Calculated properties

According to r2SCAN, the barium strontium zirconium oxide BaSr₂ZrO₅ in Immm (remark: has imaginary modes) has an ε_∞ of 3.87, an optical refractive index of 1.97, an optical birefringence of 0.026, a reflectivity below the band gap of 0.106, an α_el of 17.4 Å³ per formula unit and a wavenumber of the highest-lying longitudinal polar phonon of 722 cm⁻¹. At the r²SCAN and r²SCAN+rVV10 level, the bismuth copper gallium selenide BiCu₂GaSe₄ in I4̄2m shows an ε_∞ of 10.7, an ionic dielectric constant of 4.95, an optical refractive index of 3.27, an optical birefringence of 0.209, a reflectivity below the band gap of 0.282 and an α_el of 35.3 Å³ per formula unit. At the HSE06 level, Cd2GeO4 in Pnma shows an ε_∞ of 3.13, a min ω_opt(Γ) of 42 cm⁻¹ and a highest zone-centre vibrational frequency including the LO shift of 808 cm⁻¹. At the HSE06 level, NaLaP₂O₇ in Pnma shows an ε_∞ of 2.68, an optical refractive index of 1.64, an optical birefringence of 0.034, a reflectivity below the band gap of 0.058 and an α_el of 12.6 Å³ per formula unit. According to PBEsol+U, the magnesium iron oxide Mg₄FeO₅ in I4/m has an ε_∞ of 3.71, a lowest optical phonon frequency of 208 cm⁻¹, a highest zone-centre vibrational frequency including the LO shift of 670 cm⁻¹ and a Pekar factor 1/ε_∞ − 1/ε_0 of 0.184. At the HSE06 level, K₄CdV₅O₁₅Cl in P4 shows an ε_∞ of 3.13, an optical refractive index of 1.77, an optical birefringence of 0.178, a reflectivity below the band gap of 0.077 and an α_el of 43.7 Å³ per formula unit.